r2SCAN predicts that Mn2Ru4Al3In3 in I4/mmm has a frequency of the lowest Γ-point optical mode (negative values denote imaginary frequencies) of 61.26 cm^-1.
HSE06 predicts that Pd₃CuAu in C2/c has a calculated VBM–CBM gap of 0.00 eV.